Computed values

formula  space group  case  functional  remark  result
monoclinic ZrO2  P21/c  Cl on O's site next to Ga on Zr's site  PBE0  -  transition level above valence band (0/-2) 5.38 eV
Ca2MgPd2  P4/mbm, no. 127  -  r²SCAN  -  interband ε2 (0.5 eV) 70; interband ε2 (0.75 eV) 46; interband ε2 (1 eV) 30; interband ε2 (1.25 eV) 20; interband ε2 (1.5 eV) 12; interband ε2 (2 eV) 8.7
Ti5CoRh4  P4/mmm, no. 123  -  r²SCAN  -  volume 14.5 Å³/atom
SrLaIn2  Pmmm, no. 47  -  r²SCAN  -  energy of formation -0.57 eV/atom
tetragonal TiAl3(112) on top of β-TeO3(01-12)  -  -  r2SCAN+rVV10 with HSE06 band edges  this method failed a lab check: a barrier's change between two metals on one substrate  electron barrier -0.255 eV; hole barrier 3.40 eV
Sr2SnO4  Cmce  -  r2SCAN with HSE06 band edges  -  p type limit above valence band 1.06 eV; n type limit below conduction band 0.21 eV
Sc4RuCo  P4/mmm, no. 123  -  BLYP  doubtful: it includes the strain energy of another functional's geometry  energy of formation -0.41 eV/atom
FrClF4  C2/c, no. 15  -  r²SCAN  -  rms displacement along one axis at 298 K (Fr) 0.200 Å; rms displacement along one axis at 298 K (Cl) 0.194 Å; rms displacement along one axis at 298 K (F) 0.245 Å
PdIrTeO6  P-31c, no. 163  -  r²SCAN  -  site moments (Pd) 1.12 μB; site moments (Ir) -0.26 μB
MgPt3O6  Cmmm, no. 65  fluorine substituting for oxygen, 4j site at (0, 0.15, 0.5)  r2SCAN with HSE06 band edges  further charges may be stable  unpaired electrons (charge +1) 0.00; unpaired electrons (charge -1) 2
PbZn3Se3Te  Pmm2  -  AM05  doubtful: it includes the strain energy of another functional's geometry  energy of formation -0.40 eV/atom
SrZr(PO4)2  P-1, no. 2  holes in the valence band  HSE06 + spin-orbit coupling  -  Seebeck coefficient at 300 K (doping 1e+18 per cm³) 681 μV/K; Seebeck coefficient at 300 K (doping 1e+19 per cm³) 483 μV/K; Seebeck coefficient at 300 K (doping 1e+20 per cm³) 288 μV/K; Seebeck coefficient at 300 K (doping 1e+21 per cm³) 122 μV/K
Mg2ZnF6  Pnnm  electrons  r2SCAN + spin-orbit coupling  -  Seebeck coefficient at 600 K (doping 1e+18 per cm³) -508 μV/K; Seebeck coefficient at 600 K (doping 1e+19 per cm³) -312 μV/K; Seebeck coefficient at 600 K (doping 1e+20 per cm³) -134 μV/K
MnFeSe4  C2/m, no. 12  -  r2SCAN+rVV10  -  calculated band gap 0.00 eV
Co8Ge  I4/mmm, no. 139  -  r²SCAN  -  resistivity times mean free path along worst axis 14.7 ×10⁻¹⁶ Ω m²; spin polarisation of current 69 %
LiSmS2  R-3m, no. 166  -  r²SCAN  -  mean Bader charge (Li) 0.91 e; mean Bader charge (Sm) 1.94 e; mean Bader charge (S) -1.42 e
C3H5N5  P2_1/c, no. 14  -  r2SCAN+rVV10  -  electron mass (at 17° from c) 6.0 m_e; electron mass (at 17° from the normal to the bc plane) 14 m_e; electron mass (along b) 16 m_e
LaHf2Ni9  R-3m, no. 166  -  r²SCAN  -  nearest neighbours (Ni–Ni) 2.36 Å; nearest neighbours (Hf–Ni) 2.76 Å; nearest neighbours (La–Ni) 2.82 Å
ordered Zr0.5Ti0.5Rh2Zn  P4/mmm, no. 123  -  r²SCAN  -  unscreened plasma energy of free electrons 2.70 eV; least unscreened plasma energy over polarisations 2.54 eV; lowest plasmon 14.56 eV; plasmonic quality −ε1/ε2 at 633 nm 0.04; sunlight absorbed by an opaque piece 44 %; daylight through a 10 nm film 34 %
Ba9Pb16Zr8O25Se2S14  I4/mmm, no. 139  gap: HSE06, wavelength: 365, period: 100, width: 30, height: 150  r2SCAN with the gap of HSE06, with independent particles  -  film's refractive index n at 365 nm 3.57; film's extinction coefficient k at 365 nm 2.37
SnTe2  P-3m1, no. 164  -  r2SCAN+rVV10  -  unscreened plasma energy of free electrons 2.16 eV; least unscreened plasma energy over polarisations 1.98 eV; lowest plasmon 15.72 eV; sunlight absorbed by an opaque piece 55 %; daylight through a 10 nm film 35 %; width of hyperbolic range 0.00 eV
a-Ge23P7Se39S31 (at.%)  -  -  r2SCAN+rVV10  a learned potential made the glass  harmonic heat capacity (100 K) 0.242 J/(g K); harmonic heat capacity (150 K) 0.305 J/(g K); harmonic heat capacity (200 K) 0.343 J/(g K); harmonic heat capacity (250 K) 0.365 J/(g K); harmonic heat capacity (300 K) 0.379 J/(g K); harmonic heat capacity (400 K) 0.395 J/(g K)
ordered LiInS0.5Te1.5  C2, no. 5  -  EV93  -  calculated band gap 1.93 eV
Fe2RhIr6  P-1, no. 2  -  r²SCAN  -  volume 13.8 Å³/atom
perovskite BaHfS3  -  -  r²SCAN  -  electron density of states mass 0.50 m_e; effective density of conduction states at 300 K 8.8e+18 per cm³; distance to the next conduction band 0.03 eV; hole mass 1.7 m_e; hole density of states mass 3.0 m_e; effective density of valence states at 300 K 1.3e+20 per cm³
SrMgPd2Ga2  P-3m1  -  r²SCAN  -  absorption of a small sphere in water (400 to 700 nm) 34 μm²/μm³; absorption of a small sphere in water (700 to 1350 nm) 2.7 μm²/μm³
SrCd(SeO3)2  P21/c  -  r²SCAN  -  energy of formation -1.59 eV/atom
Al0.75Mn0.25B2  P6/mmm, no. 191  substitutionally disordered alloy  r²SCAN  -  energy of formation -0.10 eV/atom
Y2MgTe3  R-3c, no. 167  -  r2SCAN+rVV10  -  mean Bader basin volume (Y) 17.4 Å³; mean Bader basin volume (Mg) 7.8 Å³; mean Bader basin volume (Te) 44.2 Å³
double perovskite Pb2MgTeO6  Fm-3m, no. 225  -  r²SCAN  -  energy above hull 6 meV/atom; cohesive energy 4.28 eV/atom; density 8.64 g/cm³; formation energy with spin-orbit coupling -1.537 eV/atom
vertical SnSe2/ZrSe3 heterostructure of monolayers  -  -  HSE06 with r2SCAN's spin-orbit shift  -  calculated lower sheet's gap 1.222 eV; calculated upper sheet's gap 1.452 eV
alpha-MoB2  P6/mmm, no. 191  palladium substituting for molybdenum, 6.25% Pd substitution  r²SCAN  -  lattice constant a 3.018 Å; lattice constant c 3.343 Å; mean distance from the doped site to its 12 nearest neighbours 2.430 Å; change in volume per atom 0.660 %